Simulation summary

AgAl₅Te₈ (P-42m, tetragonal) by r²SCAN with spin–orbit coupling (remark: The undoped crystal's own electrons and holes change the coefficient by 10 μV/K or more up to 10¹⁸ per cm³ at 900 K, and the second set's often at heavier doping and lower temperature too. Those values hang on the gap, and on giving electrons and holes the same relaxation time. r2SCAN usually makes a gap too narrow. HSE06 gives these bands a gap of 1.63 eV) => intrinsic conductivity normalised by the relaxation time τ at 900 K 0.0058 ×10¹⁸ per Ω m s
SrAl₂Sb₂ (R-3m, rhombohedral) by r²SCAN with spin–orbit coupling (remark: The undoped crystal's own electrons and holes change the coefficient by 10 μV/K or more up to 10¹⁸ per cm³ at 300 K, up to 10¹⁹ at 600 K and up to 10¹⁹ at 900 K, and the second set's often at heavier doping and lower temperature too. Those values, of which some even have their sign reversed, hang on the gap, and on giving electrons and holes the same relaxation time. r2SCAN usually makes a gap too narrow. HSE06 gives these bands a gap of 0.29 eV) => relaxation-time-normalized electrical conductivity of the undoped crystal parallel to the a axis at 300 K 0.23 ×10¹⁸ per Ω m s, relaxation-time-normalized electrical conductivity of the undoped crystal parallel to the a axis at 600 K 1.5 ×10¹⁸ per Ω m s, relaxation-time-normalized electrical conductivity of the undoped crystal parallel to the a axis at 900 K 3.7 ×10¹⁸ per Ω m s, intrinsic c-axis conductivity per unit relaxation time (σ_c/τ) at T = 300 K 0.32 ×10¹⁸ per Ω m s, intrinsic c-axis conductivity per unit relaxation time (σ_c/τ) at T = 600 K 1.9 ×10¹⁸ per Ω m s, intrinsic c-axis conductivity per unit relaxation time (σ_c/τ) at T = 900 K 4.4 ×10¹⁸ per Ω m s
Ruddlesden-Popper Ba₄Zr₃S₁₀ (I4/mmm, tetragonal) by HSE06 with spin–orbit coupling => intrinsic conductivity normalised by the relaxation time τ at 600 K 0.00014 ×10¹⁸ per Ω m s, intrinsic conductivity normalised by the relaxation time τ at 900 K 0.011 ×10¹⁸ per Ω m s
stannite Cu₂BeSnS₄ by HSE06 with spin–orbit coupling => intrinsic conductivity normalised by the relaxation time τ at 600 K 6.3e-05 ×10¹⁸ per Ω m s, intrinsic conductivity normalised by the relaxation time τ at 900 K 0.0055 ×10¹⁸ per Ω m s
TaFeP (Pnma) by r²SCAN with spin–orbit coupling (remark: The undoped crystal's own electrons and holes change the coefficient by 10 μV/K or more up to 10²¹ per cm³ at 300 K, up to 10²¹ at 600 K and up to 10²¹ at 900 K, and the second set's often at heavier doping and lower temperature too. Those values, of which some even have their sign reversed, hang on the overlap, and on giving electrons and holes the same relaxation time. r2SCAN can close a real gap. HSE06 gives these bands no gap) => relaxation-time-normalized electrical conductivity of the undoped crystal parallel to the a axis at 300 K 50 ×10¹⁸ per Ω m s, relaxation-time-normalized electrical conductivity of the undoped crystal parallel to the a axis at 600 K 49 ×10¹⁸ per Ω m s, relaxation-time-normalized electrical conductivity of the undoped crystal parallel to the a axis at 900 K 48 ×10¹⁸ per Ω m s, undoped electrical conductivity over relaxation time along the b axis at 300 K 84 ×10¹⁸ per Ω m s, undoped electrical conductivity over relaxation time along the b axis at 600 K 85 ×10¹⁸ per Ω m s, undoped electrical conductivity over relaxation time along the b axis at 900 K 89 ×10¹⁸ per Ω m s
Hg₃CdSe₄ (Pmn2₁, orthorhombic) by r²SCAN with spin–orbit coupling (remark: The undoped crystal's own electrons and holes change the coefficient by 10 μV/K or more up to 10¹⁹ per cm³ at 300 K, up to 10²⁰ at 600 K and up to 10²⁰ at 900 K, and the second set's often at heavier doping and lower temperature too. Those values, of which some even have their sign reversed, hang on the gap, and on giving electrons and holes the same relaxation time. r2SCAN can close a real gap. HSE06 gives these bands a gap of 0.21 eV) => intrinsic c-axis conductivity per unit relaxation time (σ_c/τ) at T = 300 K 0.54 ×10¹⁸ per Ω m s, intrinsic c-axis conductivity per unit relaxation time (σ_c/τ) at T = 600 K 1.6 ×10¹⁸ per Ω m s, intrinsic c-axis conductivity per unit relaxation time (σ_c/τ) at T = 900 K 2.9 ×10¹⁸ per Ω m s
Cu₂HgSnS₄ (Pmn2₁, orthorhombic) by r²SCAN with spin–orbit coupling (remark: The undoped crystal's own electrons and holes change the coefficient by 10 μV/K or more up to 10¹⁹ per cm³ at 300 K, up to 10²⁰ at 600 K and up to 10²⁰ at 900 K, and the second set's often at heavier doping and lower temperature too. Those values, of which some even have their sign reversed, hang on the gap, and on giving electrons and holes the same relaxation time. r2SCAN usually makes a gap too narrow. HSE06 gives these bands a gap of 0.74 eV) => intrinsic conductivity normalised by the relaxation time τ at 300 K 0.49 ×10¹⁸ per Ω m s, intrinsic conductivity normalised by the relaxation time τ at 600 K 1.6 ×10¹⁸ per Ω m s, intrinsic conductivity normalised by the relaxation time τ at 900 K 3.1 ×10¹⁸ per Ω m s
SrNiC₂ (Amm2, orthorhombic) by r²SCAN with spin–orbit coupling (remark: The undoped crystal's own electrons and holes change the coefficient by 10 μV/K or more up to 10¹⁹ per cm³ at 300 K, up to 10²⁰ at 600 K and up to 10²¹ at 900 K, and the second set's often at heavier doping and lower temperature too. Those values, of which some even have their sign reversed, hang on the gap, and on giving electrons and holes the same relaxation time. r2SCAN usually makes a gap too narrow. HSE06 gives these bands a gap of 0.51 eV) => relaxation-time-normalized electrical conductivity of the undoped crystal parallel to the a axis at 300 K 0.24 ×10¹⁸ per Ω m s, relaxation-time-normalized electrical conductivity of the undoped crystal parallel to the a axis at 600 K 2.3 ×10¹⁸ per Ω m s, relaxation-time-normalized electrical conductivity of the undoped crystal parallel to the a axis at 900 K 6.7 ×10¹⁸ per Ω m s, undoped electrical conductivity over relaxation time along the b axis at 300 K 0.18 ×10¹⁸ per Ω m s, undoped electrical conductivity over relaxation time along the b axis at 600 K 1.8 ×10¹⁸ per Ω m s, undoped electrical conductivity over relaxation time along the b axis at 900 K 5.4 ×10¹⁸ per Ω m s
InSe2 (C2/m) by HSE06 with spin–orbit coupling => intrinsic conductivity normalised by the relaxation time τ at 600 K 0.0012 ×10¹⁸ per Ω m s, intrinsic conductivity normalised by the relaxation time τ at 900 K 0.035 ×10¹⁸ per Ω m s
1T-tin(IV) selenide (P-3m1, trigonal) by HSE06 with spin–orbit coupling => relaxation-time-normalized electrical conductivity of the undoped crystal parallel to the a axis at 600 K 0.00021 ×10¹⁸ per Ω m s, relaxation-time-normalized electrical conductivity of the undoped crystal parallel to the a axis at 900 K 0.019 ×10¹⁸ per Ω m s, intrinsic c-axis conductivity per unit relaxation time (σ_c/τ) at T = 600 K 0.00013 ×10¹⁸ per Ω m s, intrinsic c-axis conductivity per unit relaxation time (σ_c/τ) at T = 900 K 0.011 ×10¹⁸ per Ω m s
Sb₃AsTe₆ (P2₁/m, monoclinic) by r²SCAN with spin–orbit coupling (remark: The undoped crystal's own electrons and holes change the coefficient by 10 μV/K or more up to 10¹⁹ per cm³ at 300 K, up to 10²⁰ at 600 K and up to 10²⁰ at 900 K, and the second set's often at heavier doping and lower temperature too. Those values, of which some even have their sign reversed, hang on the gap, and on giving electrons and holes the same relaxation time. r2SCAN usually makes a gap too narrow. HSE06 gives these bands a gap of 0.28 eV) => intrinsic conductivity normalised by the relaxation time τ at 300 K 0.25 ×10¹⁸ per Ω m s, intrinsic conductivity normalised by the relaxation time τ at 600 K 1.8 ×10¹⁸ per Ω m s, intrinsic conductivity normalised by the relaxation time τ at 900 K 3.9 ×10¹⁸ per Ω m s
LiYbAlF6 (P-31c) by r²SCAN with spin–orbit coupling (remark: The undoped crystal's own electrons and holes change the coefficient by 10 μV/K or more up to 10²¹ per cm³ at 300 K, up to 10²¹ at 600 K and up to 10²¹ at 900 K, and the second set's often at heavier doping and lower temperature too. Those values, of which some even have their sign reversed, hang on the overlap, and on giving electrons and holes the same relaxation time. r2SCAN can close a real gap; The holes are so heavy that they may hop rather than move in bands, which the calculation assumes) => intrinsic conductivity normalised by the relaxation time τ at 300 K 18 ×10¹⁸ per Ω m s, intrinsic conductivity normalised by the relaxation time τ at 600 K 28 ×10¹⁸ per Ω m s, intrinsic conductivity normalised by the relaxation time τ at 900 K 38 ×10¹⁸ per Ω m s
Bi3ScO7 (C2221) by r²SCAN with spin–orbit coupling (remark: The undoped crystal's own electrons and holes change the coefficient by 10 μV/K or more up to 10²⁰ per cm³ at 300 K, up to 10²¹ at 600 K and up to 10²¹ at 900 K, and the second set's often at heavier doping and lower temperature too. Those values, of which some even have their sign reversed, hang on the overlap, and on giving electrons and holes the same relaxation time. r2SCAN can close a real gap. HSE06 gives these bands a gap of 0.12 eV) => intrinsic conductivity normalised by the relaxation time τ at 300 K 5.6 ×10¹⁸ per Ω m s, intrinsic conductivity normalised by the relaxation time τ at 600 K 10 ×10¹⁸ per Ω m s, intrinsic conductivity normalised by the relaxation time τ at 900 K 15 ×10¹⁸ per Ω m s
potassium tetrachloropalladate (P4/mmm, tetragonal) by r²SCAN with spin–orbit coupling => relaxation-time-normalized electrical conductivity of the undoped crystal parallel to the a axis at 900 K 0.00078 ×10¹⁸ per Ω m s, intrinsic c-axis conductivity per unit relaxation time (σ_c/τ) at T = 900 K 0.00036 ×10¹⁸ per Ω m s
Sr2IrTaO6 (C2/m) by r²SCAN with spin–orbit coupling => largest principal value of the undoped σ/τ tensor at 900 K 0.00079 ×10¹⁸ per Ω m s, electrical conductivity divided by relaxation time (undoped, second-best conducting axis, 900 K) 0.00041 ×10¹⁸ per Ω m s, relaxation-time-normalized conductivity at 900 K (undoped, third-highest principal value) 0.00040 ×10¹⁸ per Ω m s
CsCuZrSe₃ (Cmcm, orthorhombic) by HSE06 with spin–orbit coupling => relaxation-time-normalized electrical conductivity of the undoped crystal parallel to the a axis at 600 K 0.0023 ×10¹⁸ per Ω m s, relaxation-time-normalized electrical conductivity of the undoped crystal parallel to the a axis at 900 K 0.084 ×10¹⁸ per Ω m s, intrinsic c-axis conductivity per unit relaxation time (σ_c/τ) at T = 600 K 0.00058 ×10¹⁸ per Ω m s, intrinsic c-axis conductivity per unit relaxation time (σ_c/τ) at T = 900 K 0.022 ×10¹⁸ per Ω m s
cesium platinide (P6₃/mmc, hexagonal) by r²SCAN with spin–orbit coupling (remark: The undoped crystal's own electrons and holes change the coefficient by 10 μV/K or more up to 10¹⁸ per cm³ at 900 K, and the second set's often at heavier doping and lower temperature too. Those values hang on the gap, and on giving electrons and holes the same relaxation time. HSE06 gives these bands a gap of 2.17 eV; The holes are so heavy that they may hop rather than move in bands, which the calculation assumes) => intrinsic conductivity normalised by the relaxation time τ at 900 K 0.0037 ×10¹⁸ per Ω m s
TaMnCoAl (F-43m, cubic) by r²SCAN with spin–orbit coupling (remark: The undoped crystal's own electrons and holes change the coefficient by 10 μV/K or more up to 10¹⁹ per cm³ at 600 K and up to 10²⁰ at 900 K, and the second set's often at heavier doping and lower temperature too. Those values hang on the gap, and on giving electrons and holes the same relaxation time. HSE06 gives these bands a gap of 1.33 eV) => intrinsic conductivity normalised by the relaxation time τ at 300 K 0.00093 ×10¹⁸ per Ω m s, intrinsic conductivity normalised by the relaxation time τ at 600 K 0.23 ×10¹⁸ per Ω m s, intrinsic conductivity normalised by the relaxation time τ at 900 K 2.0 ×10¹⁸ per Ω m s
Ag₂IF·H₂O (P2₁, monoclinic) by r²SCAN with spin–orbit coupling => largest principal value of the undoped σ/τ tensor at 900 K 0.0012 ×10¹⁸ per Ω m s, electrical conductivity divided by relaxation time (undoped, second-best conducting axis, 900 K) 0.00094 ×10¹⁸ per Ω m s, relaxation-time-normalized conductivity at 900 K (undoped, third-highest principal value) 0.00042 ×10¹⁸ per Ω m s
Cu₃AsSeS₃ (Cm, monoclinic) by HSE06 with spin–orbit coupling => largest principal value of the undoped σ/τ tensor at 300 K 0.00080 ×10¹⁸ per Ω m s, largest principal value of the undoped σ/τ tensor at 600 K 0.11 ×10¹⁸ per Ω m s, largest principal value of the undoped σ/τ tensor at 900 K 0.81 ×10¹⁸ per Ω m s, electrical conductivity divided by relaxation time (undoped, second-best conducting axis, 300 K) 0.00067 ×10¹⁸ per Ω m s, electrical conductivity divided by relaxation time (undoped, second-best conducting axis, 600 K) 0.11 ×10¹⁸ per Ω m s, electrical conductivity divided by relaxation time (undoped, second-best conducting axis, 900 K) 0.78 ×10¹⁸ per Ω m s
Pd₂As (Cmc2₁, orthorhombic) by r²SCAN with spin–orbit coupling (remark: The undoped crystal's own electrons and holes change the coefficient by 10 μV/K or more up to 10²¹ per cm³ at 300 K, up to 10²¹ at 600 K and up to 10²¹ at 900 K, and the second set's often at heavier doping and lower temperature too. Those values, of which some even have their sign reversed, hang on the overlap, and on giving electrons and holes the same relaxation time. r2SCAN can close a real gap. HSE06 gives these bands no gap) => intrinsic conductivity normalised by the relaxation time τ at 300 K 160 ×10¹⁸ per Ω m s, intrinsic conductivity normalised by the relaxation time τ at 600 K 170 ×10¹⁸ per Ω m s, intrinsic conductivity normalised by the relaxation time τ at 900 K 170 ×10¹⁸ per Ω m s
TlTbTe2 (R-3m) by HSE06 => intrinsic conductivity normalised by the relaxation time τ at 600 K 0.00088 ×10¹⁸ per Ω m s, intrinsic conductivity normalised by the relaxation time τ at 900 K 0.031 ×10¹⁸ per Ω m s
AsTeSe₂ (P1, triclinic) by r²SCAN with spin–orbit coupling (remark: The undoped crystal's own electrons and holes change the coefficient by 10 μV/K or more up to 10¹⁸ per cm³ at 900 K, and the second set's often at heavier doping and lower temperature too. Those values hang on the gap, and on giving electrons and holes the same relaxation time. r2SCAN usually makes a gap too narrow. HSE06 gives these bands a gap of 1.35 eV) => largest principal value of the undoped σ/τ tensor at 600 K 0.00081 ×10¹⁸ per Ω m s, largest principal value of the undoped σ/τ tensor at 900 K 0.034 ×10¹⁸ per Ω m s, electrical conductivity divided by relaxation time (undoped, second-best conducting axis, 600 K) 0.00055 ×10¹⁸ per Ω m s, electrical conductivity divided by relaxation time (undoped, second-best conducting axis, 900 K) 0.021 ×10¹⁸ per Ω m s, relaxation-time-normalized conductivity at 600 K (undoped, third-highest principal value) 0.00025 ×10¹⁸ per Ω m s, relaxation-time-normalized conductivity at 900 K (undoped, third-highest principal value) 0.011 ×10¹⁸ per Ω m s
MgHgTe₂ (I-42d, tetragonal) by HSE06 with spin–orbit coupling => relaxation-time-normalized electrical conductivity of the undoped crystal parallel to the a axis at 900 K 0.00098 ×10¹⁸ per Ω m s, intrinsic c-axis conductivity per unit relaxation time (σ_c/τ) at T = 900 K 0.00094 ×10¹⁸ per Ω m s